Au3In [P63/mmc] by DFT (r2SCAN) => unit cell volume (8 atoms) 147.6 Å³
LiScZrO4 [P2_1] by DFT (r2SCAN) => volume of the unit cell (Z = 4) 333.5 Å³
LaPd3B [Pm-3m] by PET-MAD-S 1.6 (machine-learned potential) => conventional cell volume 84.39 Å³, number of formula units Z 1
CO2-I by r2SCAN+D3(BJ) (remark: doubtful: two programs disagree under rVV10) => unit-cell volume (12 atoms) 166.0 Å³, volume per atom 13.84 Å³
PNbO4 [Cmmm] by DFT (LDA) => volume of the unit cell 111.6 Å³, number of atoms in the cell 12
NaAu3Ga4S8 [P2] by r2SCANh => volume of the conventional unit cell 358.6 Å³, number of formula units Z 1
Li2Cr2CO2 [R-3m] by DFT (r2SCAN) => volume of the conventional unit cell (hexagonal axes, 21 atoms) 180.8 Å³
V3NbFe2 [P4/mmm] by r2SCAN+rVV10 (remark: doubtful) => cell volume (Z = 1) 82.11 Å³